First-principles data

According to r²SCAN, YCoGe (space group Pnma) has a total spin moment of 0.00 μB per formula unit.
According to PBE, Ni21Lu2B6 (space group Fm-3m) has a total spin moment of 0.00 μB per formula unit.
According to r²SCAN, Zn2Y2O5 (space group Pbcn) has a total spin moment of 0.00 μB per formula unit.
According to r²SCAN+D3(BJ)-ATM, NbVO4 (space group C2/m) (remark: other calculations of this phase find no net moment) has a total spin moment of 2.00 μB per formula unit.
At the PBE+U level, NiAg3Na3O4 (space group P6_3mc) shows a total spin moment of 0.00 μB per formula unit.
According to PBEsol, Ti4MoCu3 (space group P4/mmm) (remark: other calculations of this phase find no net moment) has a total spin moment of 1.77 μB per formula unit.
According to r²SCAN+rVV10, K2SrC2O6 (space group R-3m) has a total spin moment of 0.00 μB per formula unit.
At the r²SCAN level, Na2LiPd3 (space group P63/mmc) shows a total spin moment of 0.00 μB per formula unit.
At the HSE12s level, Co5Fe4 (space group I4/mmm) shows a total spin moment of 22.49 μB per formula unit.
According to r²SCAN, Sn2Zr6C (space group Fm-3m) has a total spin moment of 0.00 μB per formula unit.
According to r²SCAN, PtMnSe2 (space group Pmma) (remark: another spin order may be lower) has a total spin moment of 3.69 μB per formula unit.
At the vdW-DF-cx level, Re2SeS3 (space group P-1) shows a total spin moment of 0.00 μB per formula unit.
At the optB86b-vdW level, Ti3Mn (space group Fm-3m) (remark: the magnetic order is undecided) shows a total spin moment of 1.61 μB per formula unit.
At the r²SCAN level, Ni4ScSb (space group F-43m) shows a total spin moment of 0.82 μB per formula unit.
According to PBE, NbCr2RuC2 (space group P4mm) (remark: another spin order may be lower) has a total spin moment of 0.64 μB per formula unit.
At the r²SCAN level, TlNaK (space group Cmcm) shows a total spin moment of 0.00 μB per formula unit.
At the PBE level, Sn5V6La (space group R-3m) shows a total spin moment of 0.00 μB per formula unit.
According to HSE06, RuNa3F7 (space group Cm) (remark: another spin order may be lower) has a total spin moment of 2.00 μB per formula unit.
According to r²SCAN, VReRuGe (space group F-43m) has a total spin moment of 0.00 μB per formula unit.
At the r²SCAN level, Ni2CaO5 (space group Pmmn) (remark: other calculations of this phase find no net moment) shows a total spin moment of 2.08 μB per formula unit.
At the r²SCAN+U level, HfMnLaO5 (space group P4/nmm) shows a total spin moment of 0.00 μB per formula unit.
At the r²SCAN level, trilithium antimonide (space group Fm-3m) shows a total spin moment of 0.00 μB per formula unit.
At the r²SCAN level, MnVHf (space group Amm2) shows a total spin moment of 0.00 μB per formula unit.
According to r²SCAN, NbZrC2 (space group Fd-3m) has a total spin moment of 0.00 μB per formula unit.